Computed values

At the r2SCAN+rVV10 shifted to the HSE06 gap level, Ba4TiP4 (P42/nmc) shows a refractive index at long wavelengths of 2.87, an electronic permittivity of 8.24, a refractive index at 589 nm of 3.35, a birefringence at long wavelengths of 0.086, a birefringence at 589 nm of 0.532 and an onset of direct absorption at 1 per μm of 1.45 eV. At the BLYP level, SiC (P-4m2, tetragonal) shows a density of states within about 0.2 eV of the Fermi level of 0.265 states/eV per atom. At the DFT-r2SCAN level, ordered W0.8Mo0.2 (I4/m, tetragonal) shows a bulk modulus of 311 GPa. According to r2SCAN+rVV10, Pb2CuO2Cl2 (I4/mmm, tetragonal) has an electron density of states mass of 2.8 m_e, an effective density of conduction states at 300 K of 1.2e+20 per cm³, a distance to the next conduction band of its spin of 2.42 eV, a hole mass of 0.70 m_e, a hole density of states mass of 2.9 m_e and an effective density of valence states at 300 K of 1.2e+20 per cm³. According to a dielectric-dependent hybrid + SOC, PbSnO3/SrZr0.75Ti0.25O3 on PbSnO3(001) has a hole barrier from the first layer into the second of 0.839 eV, a calculated first layer's gap of 3.00 eV and a calculated second layer's gap of 4.69 eV. According to r2SCAN+U and HSE06, V9S8 (P1, triclinic) has a highest polar longitudinal frequency of 392 cm-1. According to DFT-r2SCAN, MgSi5 (P4/nmm) has a net magnetic moment of 0.00 μB/atom. At the DFT-r2SCAN level, Hf5MoZn4 (P4/mmm) shows a mean Bader charge (Hf) of 1.09 e, a mean Bader charge (Mo) of -1.25 e and a mean Bader charge (Zn) of -1.05 e. At the DFT-PBEsol level, ordered In0.2Ga0.8P (R3m, rhombohedral) (+2% strain along [0001], no Poisson relaxation) shows a lowest optical phonon at the zone centre (negative if imaginary) of 48.03 cm⁻¹. At the r2SCAN+rVV10 level, P63/mmc Nb2GaC(0001) on Fd-3m NdPt2(111) shows a work of separation of 3.63 J/m², a shortest distance across of 2.74 Å and a contact potential of 0.747 eV. According to r2SCAN+U, DyCoO3 (Pnma, orthorhombic) has a share of the heat-carrying phonons' scattering that is by four-phonon collisions at 300 K by the Boltzmann equation in r2SCAN+U of 5.0 %. According to DFT-r2SCAN, ordered U2Co2Ga0.5Al0.5 (Pmmm, orthorhombic) has a shear modulus of 32 GPa and a Young's modulus of 88 GPa. According to DFT-r2SCAN, ZrCu8In3 (R3m, rhombohedral) has a permittivity at 633 nm (ε1) of -15 and a permittivity at 633 nm (ε2) of 25. At the r2SCAN+U level, Rb3Cu2FeCl9 (P-3m1) shows a site moments (Cu) of -0.26 μB and a site moments (Fe) of 3.99 μB. According to DFT-r2SCAN, InGa2AlO6 (C2/c) has an elastic constant (C11) of 268 GPa, an elastic constant (C12) of 106 GPa, an elastic constant (C13) of 126 GPa, an elastic constant (C22) of 290 GPa, an elastic constant (C23) of 142 GPa and an elastic constant (C33) of 359 GPa. According to DFT-r2SCAN, Sr2CuInO3S (P4/nmm, tetragonal) has a shear modulus of 39 GPa and a Young's modulus of 103 GPa. According to r2SCAN+U, double perovskite La2MnTiO6 has a shear modulus of 72 GPa and a Young's modulus of 188 GPa. At the r2SCAN+rVV10 level, FeMoTe2 (P3m1, trigonal) shows a volume of 23.2 Å³/atom. At the DFT-r2SCAN level, Mn2IrSi (F-43m, cubic) shows a volume of 13.2 Å³/atom. At the DFT-r2SCAN level, Rb3GeF7 (P4/mbm) shows an energy above hull of 0.0 meV/atom, a cohesive energy of 4.10 eV/atom and a density of 4.07 g/cm³. At the DFT-HSE06 level, Cs2NiF5 (P4/mmm) (remark: doubtful) shows a mean electron effective mass of 7.78 m_e. At the DFT-HSE06 level, cubic BaF2 (Fm-3m) shows a calculated smallest direct gap of 8.890 eV. Measurements on it find a smallest direct gap of 11.0 eV (fluorite, single crystal, Γ15-Γ1 interband transition, above exciton peak, reflection spectra). At the r2SCAN+rVV10 level, Ca2Tl3InN(01-13) (P3m1, trigonal) shows a surface energy of 0.59 J/m2. According to DFT-r2SCAN, BiGaAsO6 (P-31c, trigonal) has an electrons per atom (filled shells, O 2p) of 4.9 and a band centre from the Fermi level (filled shells, O 2p) of -3.27 eV. According to DD-r2SCANH, ordered Ga0.6Al0.4P0.2As0.8 (R3m, rhombohedral) has a calculated smallest direct gap of 2.050 eV. According to DFT-HSE06, ordered Ge0.5Si0.5 (P-3m1, trigonal) has a calculated least direct gap of 0.74 eV, a calculated band gap with spin-orbit coupling of 0.65 eV, a density of 3.91 g/cm³ and an energy above competing phases of 30 meV/atom. Measurements on Ge0.5Si0.5 (alloy, amorphous) find an optical gap of 1.45 eV (film, hydrogenated a-Si,Ge:H, about 50 at.% Ge, glow discharge, Tauc plot). According to DFT-r2SCAN, Sc2AsO2 (I4/mmm, tetragonal) has a states at the Fermi level of 0.13 per eV per atom. According to r2SCAN+SOC, ordered Hf4.5Zr6.5TaN12 (P31m, trigonal) (short dopant–dopant distance) (remark: doubtful: it includes the strain energy of another functional's geometry) has an interaction energy of the pair (negative for attraction) of 0.056 eV. According to HSE06 + SOC, the Al0.0625Ga0.9375As0.1875Sb0.8125–GaSb heterointerface, (001) orientation, at the in-plane lattice constant of GaSb has an electron barrier from the first layer into the second of 0.203 eV, a hole barrier from the first layer into the second of -0.068 eV, a calculated first layer's gap of 0.454 eV and a calculated second layer's gap of 0.589 eV. At the DFT-r2SCAN level, Sc8CP3Te4 (R-3m, rhombohedral) shows an absorption of a small sphere in water (400 to 700 nm) of 10 μm²/μm³ and an absorption of a small sphere in water (700 to 1350 nm) of 6.9 μm²/μm³. According to DFT-r2SCAN, Co2NiAl4 (R-3m, rhombohedral) (remark: metallic, and in good metals electrons carry most of the heat) has a bulk over shear modulus of 1.58, a longitudinal sound speed of 7.43 km/s, a transverse sound speed of 4.35 km/s, a mean sound speed of 4.82 km/s, a Debye temperature of 616 K and a minimum lattice thermal conductivity of 1.6 W/(m K). At the DFT-r2SCAN level, ordered ZnGe0.5Si0.5P2(001) (I-4, tetragonal) (terminated by a half-occupied layer of P, with ZnGe beneath, from the bulk band edges) shows a surface electron affinity of 4.28 eV.